Simulation summary

According to r²SCAN + spin-orbit coupling, conduction-band electrons in Ba3Cu2Sc2O5S2 (I4/mmm, tetragonal) has a thermopower S with 1e+18 carriers/cm³ at 900 K of -548 μV/K, a thermopower S with 1e+19 carriers/cm³ at 900 K of -351 μV/K and a thermopower S with 1e+20 carriers/cm³ at 900 K of -163 μV/K.

According to HSE06 + spin-orbit coupling, electrons in CuGa3P2Se2 (P-4m2) has a thermopower S with 1e+18 carriers/cm³ at 900 K of -540 μV/K, a thermopower S with 1e+19 carriers/cm³ at 900 K of -350 μV/K, a thermopower S with 1e+20 carriers/cm³ at 900 K of -193 μV/K and a thermopower S with 1e+21 carriers/cm³ at 900 K of -109 μV/K.

According to HSE06 + spin-orbit coupling, holes in Bi4GeS7 (Cm) has a thermopower S with 1e+18 carriers/cm³ at 900 K of -150 μV/K, a thermopower S with 1e+19 carriers/cm³ at 900 K of 255 μV/K, a thermopower S with 1e+20 carriers/cm³ at 900 K of 305 μV/K and a thermopower S with 1e+21 carriers/cm³ at 900 K of 116 μV/K.

According to HSE06 + spin-orbit coupling, p-type conduction in SbAsSe3 (P21/m, monoclinic) has a thermopower S with 1e+18 carriers/cm³ at 900 K of -60 μV/K, a thermopower S with 1e+19 carriers/cm³ at 900 K of 231 μV/K, a thermopower S with 1e+20 carriers/cm³ at 900 K of 309 μV/K and a thermopower S with 1e+21 carriers/cm³ at 900 K of 126 μV/K.

At the r²SCAN + spin-orbit coupling level, electrons in CsAuTe (Pmma) shows a thermopower S with 1e+18 carriers/cm³ at 900 K of -528 μV/K, a thermopower S with 1e+19 carriers/cm³ at 900 K of -332 μV/K and a thermopower S with 1e+20 carriers/cm³ at 900 K of -150 μV/K.

At the r²SCAN + spin-orbit coupling level, p-type conduction in arsenopyrite-type FeSbS (remark: The undoped crystal's own electrons and holes change the coefficient by 10 μV/K or more up to 10¹⁸ per cm³ at 600 K and up to 10²⁰ at 900 K, and the second set's often at heavier doping and lower temperature too. Those values, of which some even have their sign reversed, hang on the gap, and on giving electrons and holes the same relaxation time. r2SCAN usually makes a gap too narrow) shows a thermopower S with 1e+18 carriers/cm³ at 900 K of -108 μV/K, a thermopower S with 1e+19 carriers/cm³ at 900 K of 86 μV/K, a thermopower S with 1e+20 carriers/cm³ at 900 K of 423 μV/K and a thermopower S with 1e+21 carriers/cm³ at 900 K of 255 μV/K.

At the r²SCAN + spin-orbit coupling level, conduction-band electrons in Ba2TaN3 (C2/c, monoclinic) shows a thermopower S with 1e+18 carriers/cm³ at 900 K of -664 μV/K, a thermopower S with 1e+19 carriers/cm³ at 900 K of -466 μV/K, a thermopower S with 1e+20 carriers/cm³ at 900 K of -272 μV/K and a thermopower S with 1e+21 carriers/cm³ at 900 K of -118 μV/K.

At the r²SCAN + spin-orbit coupling level, conduction-band electrons in Ca6PtO8 (Fm-3m, cubic) shows a thermopower S with 1e+18 carriers/cm³ at 900 K of -701 μV/K, a thermopower S with 1e+19 carriers/cm³ at 900 K of -503 μV/K, a thermopower S with 1e+20 carriers/cm³ at 900 K of -306 μV/K and a thermopower S with 1e+21 carriers/cm³ at 900 K of -124 μV/K.